First-principles data

1. HfO2 glass, vanadium-on-Hf substitution, mean over sites: HSE06 (remark: this method missed its lab check; a learned potential made the glass) Et − EV, vertical transition +1 → 0 2.94 eV, +1 → 0 charge transition level below the conduction band bottom, atoms fixed in the relaxed structure of charge state +1 2.67 eV, Et − EV, vertical transition 0 → +1 0.68 eV, 0 → +1 charge transition level below the conduction band bottom, atoms fixed in the relaxed structure of charge state 0 4.93 eV, Et − EV, vertical transition 0 → -1 4.16 eV, 0 → -1 charge transition level below the conduction band bottom, atoms fixed in the relaxed structure of charge state 0 1.46 eV